With r²SCAN, we obtain for Ba₆PdPtAg₂ (space group P2₁/c, monoclinic) a Ba-5d N(E_F) per eV per Ba atom of 0.66, a Pd-4d N(E_F) per eV per Pd atom of 0.049, a Pt-5d N(E_F) per eV per Pt atom of 0.059 and an Ag-4d N(E_F) per eV per Ag atom of 0.016.
With r²SCAN and r²SCAN+rVV10, we obtain for Ga2Te5 (space group Cmc21) a max. EO coefficient r_ij of 11.4 pm/V, a (n³r)_max of 435 pm/V and a max. EO figure of merit n³r/ε_r (ε_r parallel to the field) of 34.0 pm/V.
Calculations on TiNi4P2 (space group P42/mnm) with r²SCAN, harmonic yield a max. phonon freq. (r2SCAN) of 438 cm⁻¹, a lowest r2SCAN vibrational frequency among modes that double the unit cell (negative for an imaginary mode) of 78 cm⁻¹, a band-edge frequency ratio f_upper/f_lower of the first phononic bandgap calculated with r2SCAN (1 if no gap exists) of 1.14 and a r2SCAN harmonic volumetric specific heat at 298 K of 3.174 MJ/(m³·K).
With HSE, we obtain for the (010) Ba₂GeP₂ surface (space group P2₁/c, monoclinic) (Ge termination above 2 P, from the bulk band edges) a surface ionization potential (IP) of 3.9 eV.
With r²SCAN, we obtain for Sc₅NiPt₄ (space group P4/mmm, tetragonal) an absorption cross section per unit volume of a small sphere in water from 400 to 700 nm of 30 μm²/μm³ and an absorption cross section per unit volume of a small sphere in water from 700 to 1350 nm of 5.9 μm²/μm³.
Calculations on YTa₇O₁₉ (space group P6̄c2, hexagonal) (at 300 kelvin) with r²SCAN yield a lattice thermal conductivity along the a axis of 1.6 W/(m K), a b-axis lattice thermal conductivity of 1.6 W/(m K) and a κ_lat (c axis) of 3.3 W/(m K).
With r²SCAN, we obtain for Ni₂₁Zn₂B₆ (space group Fm3̄m, cubic) a shear modulus of 93.1 GPa, an elastic modulus of 247 GPa, a negative ratio of transverse to axial strain of 0.33, a density ρ of 8.51 g/cm3, a bulk modulus −V(∂P/∂V) of 236 GPa and a universal elastic anisotropy index of 0.02.
Calculations on La₆MnGe₂S₁₄ (space group P3, trigonal) with r²SCAN yield a first-order pressure coefficient of the electronic gap of -21.6 meV/GPa, a calculated ∂E_g/∂(ln V) of 1.38 eV, a calculated volume deformation potential of the minimum direct band gap of 1.09 eV, a volume dependence of the magnetic moment, ∂ln m/∂ln V of 0.02 and a bulk modulus −V(∂P/∂V) of 64.1 GPa.
With LDA, we obtain for ZrSnSSe₃ (space group Cm, monoclinic) a mean atomic volume of 24 Å^3/atom.
With r²SCAN, we obtain for Rh₂NbSn (space group I4/mmm, tetragonal) an ε″ (interband, 3 eV) of 24 and an ε″ (interband, 5 eV) of 10.
With r²SCAN+rVV10, we obtain for a cubic Na(110)/monoclinic HfZrO₄(001) [ferroelectric hafnia (100)] junction (remark: this method failed a lab check: work of separation) a W_sep of 0.89 J/m^2.
Calculations on tolovkite (IrSbS) (space group P2₁3, cubic) with r²SCAN+SOC yield an undoped Seebeck coefficient at 900 K in the density-of-states scattering model of 677 μV K⁻¹.